PbGe$_{3}$STe$_{3}$ (Cm, monoclinic) by WC => volume of the unit cell (16 atoms) 416.4 Å³
MgCd2SnO4 (Amm2) by MACE-MPA-0+D3(BJ) (machine-learned potential) (remark: doubtful: it relaxed to a cell whose proportions differ from the given one's by over 8%) => unit-cell volume (16 atoms) 233.5 Å³, volume per atom 14.60 Å³
SnZrI$_{4}$Cl$_{2}$ (P-1, triclinic) by PET-OMAD-S (machine-learned potential) => unit cell volume 284.6 Å³, number of atoms in the cell 8, volume per atom 35.58 Å³
MoCoSi (F-43m) by PBEsol => conventional cell volume (12 atoms) 165.6 Å³
C$_{11}$H$_{24}$Cl$_{6}$Tl$_{2}$Te$_{2}$ (P-1, triclinic) by PET-MAD-S 1.6+D3(BJ) (machine-learned potential) => conventional cell volume (90 atoms) 1247 Å³, volume per atom 13.85 Å³
TlV$_{2}$O$_{6}$ (C2/m, monoclinic) by r²SCAN => conventional cell volume (Z = 2) 260.8 Å³
ScZrV2Bi2 (I4mm) by r²SCAN => volume of the unit cell 249.8 Å³, number of atoms in the cell 12, volume per atom 20.82 Å³
Al$_{2}$NP (P3m1, trigonal) by optB88-vdW => unit cell volume 61.05 Å³, number of atoms in the cell 4
BaPt$_{3}$Ga$_{2}$ (P6/mmm, hexagonal) by OFR2 => unit-cell volume 112.4 Å³, number of formula units Z 1, volume per atom 18.73 Å³
KO (P-62m, hexagonal) by PBEsol => unit-cell volume (12 atoms) 213.1 Å³
Au$_{2}$Cu$_{2}$In (C2/m, monoclinic) by rMS-RPBEl => cell volume 157.4 Å³, number of formula units Z 2, volume per atom 15.74 Å³
ZnScGaC$_{2}$ (P-4m2, tetragonal) by PBEsol => cell volume V (Z = 1) 68.19 Å³
A-type Y$_{2}$O$_{3}$ (P-3m1, trigonal) by optB88-vdW => unit-cell volume 68.05 Å³, number of atoms in the cell 5, volume per atom 13.61 Å³
Hf$_{3}$As (C2/c, monoclinic) by r²SCAN => unit cell volume (Z = 16) 1276 Å³
LaNbS$_{4}$ (Cm, monoclinic) by PBE+D3(BJ) => unit cell volume (12 atoms) 270.3 Å³
hexagonal NbSi$_{2}$ by LDA => conventional cell volume (9 atoms) 127.4 Å³
layered LiVO2 (R-3m) by r²SCAN+rVV10 => unit cell volume (hexagonal axes, Z = 3) 104.3 Å³
TiRuSn (Pnma) by r²SCAN => volume of the unit cell 200.5 Å³, number of formula units Z 4
ReO3-type MoO$_{3}$ (Pm-3m, cubic) by PET-OMAD-S (machine-learned potential) => unit cell volume 54.48 Å³, number of atoms in the cell 4
Mg$_{3}$Ag$_{4}$Zn (I4/mmm, tetragonal) by r²SCAN => unit cell volume 276.5 Å³, number of formula units Z 2, volume per atom 17.28 Å³
TiRuO$_{4}$ (I4$_{1}$md, tetragonal) by r²SCAN => cell volume (Z = 4) 253.0 Å³
AlSBr (P3m1) by HSE06+D3 => unit cell volume 76.58 Å³, number of formula units Z 1
V$_{3}$PtN (Pm-3m, cubic) by r²SCAN => volume of the conventional unit cell (5 atoms) 59.78 Å³
rock-salt SnS by PBEsol => conventional cell volume 189.6 Å³, number of formula units Z 4, volume per atom 23.70 Å³